AgTlRhF6 in P312, neutral Cu interstitial, 27-atom cell by DFT-PBEsol -> density of states within about 0.4 eV of the Fermi level 0.668 states/eV per atom, spin polarisation near the Fermi level -21.44 %, net spin moment of the cell 1.945 μB, largest spin moment on one atom 0.578 μB
Bi2YO4I in P4/mmm, at 300 K by DFT-r2SCAN -> cubic forces at classical thermal displacements percent of harmonic 15, four phonon percent of heat carrying phonons scattering 14, tunnelling percent of conductivity 4
Sr2Ru3O10(100) (C2/m)/LaCd(110) (Pm-3m) by r2SCAN+rVV10 -> work of separation 3.71 J/m², shortest distance across 2.10 Å, contact potential 0.84 eV
In2Te in Cmcm by r2SCAN+SOC -> density of states within about 0.2 eV of the Fermi level 0.354 states/eV per atom
Al12MoMg16 in R3m by DFT-r2SCAN -> mean Bader basin volume (Mg) 7.8 Å³, mean Bader basin volume (Mo) 31.3 Å³, mean Bader basin volume (Al) 33.5 Å³
C16H15NO3S in P-1 by r2SCAN+rVV10 -> energy above hull 218 meV/atom, cohesive energy 5.01 eV/atom, density 1.50 g/cm³
AuKS5 in Ibam, hydrogen interstitial defect (H_i) by DD-RSH-CAM -> transition level above valence band (+1/0) 1.41 eV, transition level below conduction band (+1/0) 1.87 eV, transition level above valence band (0/-1) 1.76 eV, transition level below conduction band (0/-1) 1.52 eV
Cs2SnI6 in Fm-3m, electrons by r2SCAN with spin–orbit coupling (remark: The undoped crystal's own electrons and holes change the coefficient by 10 μV/K or more up to 10¹⁸ per cm³ at 300 K, up to 10¹⁹ at 600 K and up to 10¹⁹ at 900 K, and the second set's often at heavier doping and lower temperature too. Those values hang on the gap, and on giving electrons and holes the same relaxation time. r2SCAN usually makes a gap too narrow. HSE06 gives these bands a gap of 0.64 eV) -> Seebeck coefficient at 900 K (doping 1e+18 per cm³) -100 μV/K, Seebeck coefficient at 900 K (doping 1e+19 per cm³) -124 μV/K, Seebeck coefficient at 900 K (doping 1e+20 per cm³) -117 μV/K
Sc4Sb3Te in Cmmm by r2SCAN+rVV10 (remark: metallic, and in good metals electrons carry most of the heat) -> bulk over shear modulus 1.64, longitudinal sound speed 4.86 km/s, transverse sound speed 2.82 km/s, mean sound speed 3.13 km/s, Debye temperature 318 K, minimum lattice thermal conductivity 0.68 W/(m K)
Ga11RhLa in C2/m by DFT-r2SCAN -> states at the Fermi level per eV per atom of its element (La 5d) 0.43, states at the Fermi level per eV per atom of its element (La 4f) 0.17, states at the Fermi level per eV per atom of its element (Rh 4d) 0.41, states at the Fermi level per eV per atom of its element (Ga 4s) 0.091, states at the Fermi level per eV per atom of its element (Ga 4p) 0.22
InAlSb2 in P-4m2, +1.6% biaxial strain in the (001) plane by PET-MAD-S 1.6+D3(BJ) (machine-learned potential) -> volume 32.1 Å³/atom
Sn2YO3Cl in P4/nmm by r2SCAN+rVV10 -> volume 17.3 Å³/atom
CsCl-type InTe by r2SCAN+rVV10 (remark: has imaginary modes; without LO-TO splitting) -> highest zone-center phonon frequency 8 cm-1
NaCl-type BaPo by derived from the RPA on a second structure type (on r2SCAN's orbitals) -> absolute RPA energy difference from the zinc-blende form 384 meV per atom
W(PO4)F in C2/c by r2SCAN+U shifted to the HSE06 gap -> calculated onset above band gap 0.17 eV, onset of direct absorption at 10 per μm 4.06 eV, direct absorption at 589 nm 0.049 per μm, efficiency of an ideal solar cell 0.5 μm thick by direct absorption 6.5 %
C2P2O6Te2 in C2/c, at 6 GPa by HSE06+D3 -> volume 12.6 Å³/atom
WVNbTi in F-43m, at 6 GPa by HSEsol+SOC -> calculated band gap 0.00 eV
ordered ZnSn0.5Si0.5N2 in Pmn2_1, vacant nitrogen site (VN), site 2a at 0 0.68 0.33, in equilibrium with the phases into which the crystal would decompose by r2SCAN with HSE06 band edges -> formation energy with Fermi level in mid gap 1.73 eV
Ti4O7 in P1 by r2SCAN+U shifted to the HSE06 gap -> refractive index at long wavelengths 2.75, electronic permittivity 7.54, refractive index at 589 nm 1.80, birefringence at long wavelengths 0.372, birefringence at 589 nm 0.546, onset of direct absorption at 1 per μm 1.26 eV
rhombohedral BiAgSe2, valence-band holes by HSE06 with spin–orbit coupling -> Seebeck coefficient at 600 K (doping 1e+18 per cm³) 300 μV/K, Seebeck coefficient at 600 K (doping 1e+19 per cm³) 459 μV/K, Seebeck coefficient at 600 K (doping 1e+20 per cm³) 281 μV/K, Seebeck coefficient at 600 K (doping 1e+21 per cm³) 114 μV/K
beta-O in R-3m, +1% biaxial strain in the (0001) plane by HSE06+D3 -> calculated band gap 4.31 eV
hexagonal ZnTe in P6_3mc by DFT-PBEsol -> lowest optical phonon at the zone centre (negative if imaginary) 39.58 cm⁻¹
Al3Ag in Pmmn by DFT-r2SCAN -> states at the Fermi level 0.28 per eV per atom
ordered SrHf0.25Ti0.75O3 in Cmmm, valence-band holes by r2SCAN with spin–orbit coupling -> Seebeck coefficient at 900 K (doping 1e+18 per cm³) 844 μV/K, Seebeck coefficient at 900 K (doping 1e+19 per cm³) 646 μV/K, Seebeck coefficient at 900 K (doping 1e+20 per cm³) 447 μV/K, Seebeck coefficient at 900 K (doping 1e+21 per cm³) 250 μV/K